First-principles data

Formula & Space group & Method & Distance between the nearest germanium and sulfur atoms [Å] & Distance between the nearest molybdenum and sulfur atoms [Å] & Distance between the nearest copper and sulfur atoms [Å] \\
\hline
Cu6GeMoS8 & #216 & r²SCAN & 2.25 & 2.25 & 2.28 \\